Calculated properties

At the r²SCAN level, a single sulfur impurity atom in fcc silver (remark: it replaces Ag) shows an enthalpy of dissolution of the solute from its elemental form of 0.28 eV, a solution energy at the solubility limit of 0.66 eV, a misfit volume ΔV of 1.5 Å³ per solute atom and a vacancy–solute binding energy at the most strongly binding neighbor site of 0.26 eV.
According to r²SCAN, a single silicon impurity atom in phi-Mn3Al10 (remark: it replaces Al; with a chemical potential of -0.1 eV for the replaced atom) has an enthalpy of dissolution of the solute from its elemental form of -0.33 eV.
At the r²SCAN level, a single niobium impurity atom in Zr4Fe2N (Fd-3m) (remark: it replaces Zr; with a chemical potential of 0.0 eV for the replaced atom) shows an enthalpy of dissolution of the solute from its elemental form of -0.38 eV.
At the r²SCAN level, a single tin impurity atom in FeSi-type cobalt monosilicide (remark: it replaces Si; with a chemical potential of -0.96 eV for the replaced atom) shows an enthalpy of dissolution of the solute from its elemental form of 1.77 eV.
At the r²SCAN level, a single vanadium impurity atom in MnCoP (Pnma) (remark: it replaces Mn; with a chemical potential of -0.91 eV for the replaced atom) shows an enthalpy of dissolution of the solute from its elemental form of -1.28 eV.
According to r²SCAN, a single aluminum impurity atom in FeCo3 (Fm-3m) (remark: it replaces Co; with a chemical potential of 0.0 eV for the replaced atom) has an enthalpy of dissolution of the solute from its elemental form of -1.16 eV.
At the r²SCAN level, a dilute La solute in TiBi2 (Fddd) (remark: it replaces Ti; with a chemical potential of -0.48 eV for the replaced atom) shows an enthalpy of dissolution of the solute from its elemental form of -0.77 eV.
At the r²SCAN level, dilute strontium at the molybdenum position in WC-type molybdenum mononitride (remark: with a chemical potential of 0.0 eV for the replaced atom) shows an enthalpy of dissolution of the solute from its elemental form of 0.94 eV.
At the r²SCAN level, dilute oxygen at the carbon position in V12Al3C8 (P6_3/mcm) (remark: with a chemical potential of -1.24 eV for the replaced atom) shows an enthalpy of dissolution of the solute from its elemental form of -3.54 eV.
According to r²SCAN, a single tin impurity atom in tungsten (W) (Im-3m) (remark: it replaces W) has an enthalpy of dissolution of the solute from its elemental form of 1.79 eV, a solution energy at the solubility limit of 1.79 eV, a misfit volume ΔV of 3.5 Å³ per solute atom and a vacancy–solute binding energy at the most strongly binding neighbor site of 0.87 eV.